Calculated properties

r2SCAN+rVV10 run on tolbachite (cupric chloride) finished: field gradient Vzz at Cu = -12.14 10²¹ V/m², asymmetry η of the gradient at Cu = 0.03, quadrupole resonance frequency of ⁶³Cu = 32.29 MHz, quadrupole coupling of ⁶³Cu = 64.57 MHz